Within DFT-PBEsol, TaNbMo₂C₄ (Cm, #8) is found to have a volume of the unit cell (16 atoms) of 171.7 Å³ and a volume per atom of 10.73 Å³. Within PET-OMAD-S (machine-learned potential), Pd₅InSb (P4/mmm, #123) is found to have a volume of the unit cell of 118.5 Å³ and a number of atoms in the cell of 7. Ti₃Co₄Cu (R-3m, #166) was studied in EAM (force field), where its volume of the unit cell (hexagonal axes, 24 atoms) equals 324.7 Å³ and its volume per atom equals 13.53 Å³. Within r2SCAN+D3(BJ), KSbI₄ (C2/m, #12) is found to have a volume of the unit cell of 515.3 Å³ and a number of atoms in the cell of 12. Within DFT-r2SCAN, BaPtZn₂Ge (I4mm, #107) is found to have a volume of the unit cell (Z = 2) of 211.5 Å³. GdPtIn (P-62m, #189) was studied in DFT-r2SCAN, where its volume of the unit cell equals 199.0 Å³ and its number of formula units Z equals 3. Within DFT-HSE06, CdZn₃O₄ (I-42m, #121) is found to have a volume of the unit cell (16 atoms) of 206.4 Å³. Within PBE+D3(BJ), PdNb₂O₃S₃ (Cm, #8) is found to have a volume of the unit cell (Z = 2) of 282.8 Å³ and a volume per atom of 15.71 Å³.